DFT results

We ran r²SCAN+rVV10 on Hg2Sb3Cl (C2/c) and found that its first-neighbor distance r(Hg–Sb) is 2.70 Å and its first-neighbor distance r(Hg–Cl) is 2.88 Å.

When Pt2CoGa (P4/mmm) is calculated with r2SCAN meta-GGA, the first-neighbor distance r(Pt–Co) is 2.68 Å and the first-neighbor distance r(Pt–Ga) is 2.68 Å.

When LaYAg2Sb4 (P4mm) is calculated with r²SCAN+rVV10, the first-neighbor distance r(Ag–Sb) is 2.86 Å, the NN Sb–Sb separation is 3.06 Å, the first-neighbor distance r(Y–Sb) is 3.19 Å and the first-neighbor distance r(La–Sb) is 3.24 Å.

When TaV2Ge6 (C222) is calculated with r2SCAN meta-GGA, the NN Ge–Ge separation is 2.57 Å, the first-neighbor distance r(V–Ge) is 2.59 Å and the first-neighbor distance r(Ta–Ge) is 2.67 Å.

We ran r²SCAN+rVV10 on RbPuTe2 (R-3m) and found that its first-neighbor distance r(Pu–Te) is 3.16 Å and its first-neighbor distance r(Rb–Te) is 3.64 Å.

When CsPuCl4 (P21/c) is calculated with r²SCAN+rVV10, the first-neighbor distance r(Pu–Cl) is 2.65 Å and the first-neighbor distance r(Cs–Cl) is 3.41 Å.

When MoFe (R-3m) is calculated with r2SCAN meta-GGA, the NN Fe–Fe separation is 2.37 Å, the NN Mo–Mo separation is 2.43 Å and the first-neighbor distance r(Mo–Fe) is 2.51 Å.

When ScAg4Sn (P6/mmm) is calculated with r2SCAN meta-GGA, the NN Ag–Ag separation is 2.77 Å and the first-neighbor distance r(Sc–Sn) is 2.92 Å.

We ran r²SCAN+rVV10 on Na2LiAsBr6 (R3) and found that its first-neighbor distance r(As–Br) is 2.65 Å, its first-neighbor distance r(Li–Br) is 2.66 Å and its first-neighbor distance r(Na–Br) is 2.87 Å.

We ran r2SCAN meta-GGA on Mn3Al9Si (P63/mmc) and found that its first-neighbor distance r(Mn–Al) is 2.44 Å and its first-neighbor distance r(Mn–Si) is 2.44 Å.

When calcium carbonate (CaCO3) (P321) is calculated with r2SCAN meta-GGA, the first-neighbor distance r(C–O) is 1.29 Å and the first-neighbor distance r(Ca–O) is 2.35 Å.

When La2Ir4GaSn3 (P-4m2) is calculated with r2SCAN meta-GGA, the first-neighbor distance r(Ir–Ga) is 2.61 Å, the first-neighbor distance r(Ir–Sn) is 2.61 Å and the first-neighbor distance r(La–Ir) is 3.38 Å.

We ran r²SCAN+rVV10 on C30H34O8 (P-1) and found that its first-neighbor distance r(C–H) is 1.08 Å, its first-neighbor distance r(C–O) is 1.35 Å and its NN C–C separation is 1.36 Å.

When Cs2PbZr3O8 (R3m) is calculated with r2SCAN meta-GGA, the first-neighbor distance r(Zr–O) is 2.03 Å, the first-neighbor distance r(Pb–O) is 2.22 Å and the first-neighbor distance r(Cs–O) is 2.81 Å.

We ran r2SCAN meta-GGA on Nb4Co5As5 (I-4) and found that its first-neighbor distance r(Nb–Co) is 2.38 Å and its first-neighbor distance r(Co–As) is 2.40 Å.

When Na2PuBr5 (Cmcm) is calculated with r²SCAN+rVV10, the first-neighbor distance r(Pu–Br) is 2.79 Å and the first-neighbor distance r(Na–Br) is 2.87 Å.

We ran r²SCAN+rVV10 on Ac4CoBr5 (Immm) and found that its first-neighbor distance r(Co–Ac) is 2.89 Å and its first-neighbor distance r(Ac–Br) is 3.18 Å.

When La3MnFeS7 (P63) is calculated with r2SCAN meta-GGA, the first-neighbor distance r(Fe–S) is 2.23 Å, the first-neighbor distance r(Mn–S) is 2.56 Å and the first-neighbor distance r(La–S) is 2.87 Å.

We ran r²SCAN+rVV10 on C14H9ClF2O2S (P-1) and found that its first-neighbor distance r(C–H) is 1.08 Å, its NN C–C separation is 1.33 Å, its first-neighbor distance r(C–F) is 1.35 Å, its first-neighbor distance r(O–S) is 1.44 Å and its first-neighbor distance r(C–Cl) is 1.73 Å.

We ran r²SCAN+U on K4CuV5O15Cl (P4) and found that its first-neighbor distance r(V–O) is 1.58 Å, its first-neighbor distance r(Cu–O) is 1.95 Å, its first-neighbor distance r(Cu–Cl) is 2.52 Å and its first-neighbor distance r(K–O) is 2.82 Å.

We ran r2SCAN meta-GGA on TiCo2Sn2 (Pmmn) and found that its first-neighbor distance r(Co–Sn) is 2.54 Å and its first-neighbor distance r(Ti–Co) is 2.55 Å.

We ran r2SCAN meta-GGA on Ca2MnRh3As4 (P-4m2) and found that its first-neighbor distance r(Rh–As) is 2.44 Å, its first-neighbor distance r(Mn–As) is 2.56 Å and its first-neighbor distance r(Ca–As) is 3.22 Å.

We ran r²SCAN+U+rVV10 on TlVCl3 (P63/mmc) and found that its first-neighbor distance r(V–Cl) is 2.47 Å and its first-neighbor distance r(Tl–Cl) is 3.44 Å.

We ran r2SCAN meta-GGA on BaMgGa3 (I-4m2) and found that its NN Ga–Ga separation is 2.63 Å, its first-neighbor distance r(Mg–Ga) is 2.75 Å and its first-neighbor distance r(Ba–Ga) is 3.47 Å.

When Rb3Sr2PaS6 (C2/m) is calculated with r²SCAN+rVV10, the first-neighbor distance r(Pa–S) is 2.68 Å, the first-neighbor distance r(Sr–S) is 2.99 Å and the first-neighbor distance r(Rb–S) is 3.27 Å.

We ran r²SCAN+U on UTa3O10 (Fddd) and found that its first-neighbor distance r(Ta–O) is 1.85 Å and its first-neighbor distance r(U–O) is 1.88 Å.

When PdTa3S6 (P63/mcm) is calculated with r2SCAN meta-GGA, the first-neighbor distance r(Ta–S) is 2.47 Å and the first-neighbor distance r(Pd–S) is 2.52 Å.

When NaNi4(CO3)3(OH)3·3H2O (P63) is calculated with r²SCAN+U+rVV10, the first-neighbor distance r(H–O) is 0.97 Å, the first-neighbor distance r(C–O) is 1.27 Å, the first-neighbor distance r(Ni–O) is 2.01 Å and the first-neighbor distance r(Na–O) is 2.30 Å.

We ran r2SCAN meta-GGA on Ca2Zn (C2/m) and found that its NN Zn–Zn separation is 2.63 Å and its first-neighbor distance r(Ca–Zn) is 3.11 Å.

When calcium metaborate dihydrate (CaB2O2(OH)4) (C2/c) is calculated with r2SCAN meta-GGA, the first-neighbor distance r(H–O) is 0.97 Å, the first-neighbor distance r(B–O) is 1.45 Å and the first-neighbor distance r(Ca–O) is 2.34 Å.

We ran r2SCAN meta-GGA on Pd3Hg (I4/mmm) and found that its first-neighbor distance r(Pd–Hg) is 2.83 Å and its NN Pd–Pd separation is 2.83 Å.

We ran r2SCAN meta-GGA on ErMo2Al4 (I4/mmm) and found that its NN Al–Al separation is 2.60 Å, its NN Mo–Mo separation is 2.66 Å and its first-neighbor distance r(Er–Al) is 2.89 Å.